Simulation summary

monoclinic LaMo₃N₅ (space group Pm, No. 6) / r²SCAN / unit-cell volume: 886.3 Å³ / number of atoms in the cell: 72
hexagonal potassium auride (space group P6̄m2, No. 187) / r²SCAN / unit-cell volume (2 atoms): 73.39 Å³ / volume per atom: 36.69 Å³
tetragonal Al₂MnNi (space group P4/mmm, No. 123) / r²SCAN / unit cell volume: 50.76 Å³ / number of formula units Z: 1
tetragonal CaSe₃Sn₂ (space group I4/mmm, No. 139) / HSE / unit-cell volume (12 atoms): 324.4 Å³
YBiCu2O2Se2 (space group P4mm) / r²SCAN / unit-cell volume: 134.5 Å³ / number of formula units Z: 1
tetragonal NbPtRh₂ (space group P4/mmm, No. 123) / LAK / volume of the conventional unit cell (Z = 1): 61.77 Å³
trigonal CaCrO₈P₂ (space group P3̄, No. 147) / r2SCAN+U / volume of the conventional unit cell (Z = 1): 135.8 Å³
KSrHgSb (space group P-43m) / GGA-PBEsol / unit cell volume: 520.4 Å³ / number of atoms in the cell: 16